DFT results

formula	symmetry	system	measured	method	result
NiSbO3F	Cc	-	-	r²SCAN+U	mass density 6.09 g/cc; decomposition energy (negative if stable) 61 meV per atom
strontium iron zirconium oxide (Sr4Fe3ZrO12)	Im-3	-	-	PBE	mass density 5.36 g/cc; decomposition energy (negative if stable) 34 meV per atom; E_coh per atom 5.52 eV per atom; electronic density of states at the Fermi level N(E_F) 0.11 per eV per atom
Be2(SCN)2S	P-3m1	-	-	r²SCAN+rVV10	mass density 1.89 g/cc; E_coh per atom 4.82 eV per atom
silver cobalt chromium selenide (AgCo2CrSe4)	C2/m	-	-	r2SCAN	mass density 5.56 g/cc; E_coh per atom 3.65 eV per atom
rhodium zinc silicide (RhZnSi)	Pnma	no spin	-	r2SCAN	mass density 7.58 g/cc; E_coh per atom 4.36 eV per atom; electronic density of states at the Fermi level N(E_F) 0.25 per eV per atom
chromium vanadium sulfide (Cr3VS4)	P-1	-	-	r2SCAN	mass density 4.24 g/cc; decomposition energy (negative if stable) 31 meV per atom; E_coh per atom 4.34 eV per atom
TlEr3(C2O4)2(HPO3)4·8H2O	P1	-	-	r2SCAN	mass density 3.68 g/cc; decomposition energy (negative if stable) 140 meV per atom
V-Ni-Ir compound VNi2Ir	Pmmn	-	-	r2SCAN	mass density 12.55 g/cc; decomposition energy (negative if stable) 4 meV per atom; E_coh per atom 5.60 eV per atom; electronic density of states at the Fermi level N(E_F) 0.68 per eV per atom
Au3TlSi	Pm-3m	-	-	r2SCAN	mass density 12.00 g/cc; E_coh per atom 3.36 eV per atom; electronic density of states at the Fermi level N(E_F) 0.135 per eV per atom
CuMgBO3	P2_1/m	-	-	r²SCAN+rVV10	mass density 4.19 g/cc; decomposition energy (negative if stable) 87 meV per atom; E_coh per atom 5.68 eV per atom
rubidium gold oxide (Rb4Au2O)	I4/mmm	-	-	r2SCAN	mass density 4.76 g/cc; decomposition energy (negative if stable) 19 meV per atom
LiHCO3·H2O	P1	-	-	r2SCAN	mass density 1.88 g/cc; decomposition energy (negative if stable) 16 meV per atom; E_coh per atom 4.48 eV per atom
RbLi3GeO4	P-1	-	-	r2SCAN	mass density 3.83 g/cc; decomposition energy (negative if stable) 50 meV per atom; E_coh per atom 4.32 eV per atom
zirconium selenide (Zr2Se)	P6_3/mmc	no spin	-	PBE	mass density 6.70 g/cc; E_coh per atom 5.83 eV per atom; electronic density of states at the Fermi level N(E_F) 0.91 per eV per atom
MgSn2O5	Cmcm	-	-	r²SCAN+rVV10	mass density 5.50 g/cc; decomposition energy (negative if stable) 69 meV per atom; E_coh per atom 5.03 eV per atom
FeF2 (iron(II) fluoride)	C2/m	-	FeF2 (rutile, P42/mnm): density 4.28 g/cm³	r²SCAN+U	mass density 4.06 g/cc; decomposition energy (negative if stable) 119 meV per atom